DFT results

Br6GdLiRb2 (#225), recoil-free γ-ray resonance absorption by gadolinium-155 by r2SCAN+rVV10 → Gd isomer shift relative to the SmPd3 source 0.51 mm/s, quadrupole coupling eQV_zz at the Gd site 0.00 mm/s
AsGdOZn (#129), recoil-free γ-ray resonance absorption by gadolinium-155 by r2SCAN → Gd isomer shift relative to the SmPd3 source 0.53 mm/s, quadrupole coupling eQV_zz at the Gd site 6.93 mm/s, electric field gradient Vzz at Gd 15.7 ×10²¹ V/m², asymmetry parameter η of the Gd EFG tensor 0.00